r2SCAN+rVV10 predicts that 2H-AgInO2 [P63/mmc] has a net magnetic moment per formula unit of 0.00 μB. r2SCAN gives C9H [C2/m, no. 12] (remark: the magnetic order is undecided) a net magnetic moment per formula unit of 0.15 μB. r2SCAN predicts that double perovskite Ba2YSbO6 [Fm-3m] has a net magnetic moment per formula unit of 0.00 μB. r2SCAN+U+rVV10 gives cesium rubidium manganese chloride (CsRbMn2Cl6) [P63/mmc, no. 194] a net magnetic moment per formula unit of 0.00 μB. HSE06 gives Pu2Rh2In [P4/mbm] a net magnetic moment per formula unit of 10.16 μB. r2SCAN gives KVO2(OH)2 [P21, no. 4] a net magnetic moment per formula unit of 0.00 μB. r2SCAN+U gives calcium iron oxide (Ca2FeO4) [I4/mmm, no. 139] a net magnetic moment per formula unit of 4.00 μB. PBE gives intermetallic Na2BaPt2 [P-3m1, no. 164] a net magnetic moment per formula unit of 0.00 μB. r2SCAN+U predicts that copper magnesium vanadium oxide (CuMgV2O6) [Pca21, no. 29] (remark: the magnetic order is undecided) has a net magnetic moment per formula unit of 1.0 μB. r2SCAN gives strontium molybdenum oxide (SrMo2O6) [P-1, no. 2] (remark: the magnetic order is undecided) a net magnetic moment per formula unit of 0.01 μB. r2SCAN gives magnesium arsenide (Mg6As) [R-3, no. 148] a net magnetic moment per formula unit of 0.00 μB. r2SCAN gives LaCo2GeN [Cmcm, no. 63] (remark: other calculations of this phase find no net moment) a net magnetic moment per formula unit of 2.46 μB.